{"compound": "cubic TaWNb2", "space_group": "F-43m, #216", "method": "r2SCAN meta-GGA", "formation energy from the elements [eV per atom]": -0.04}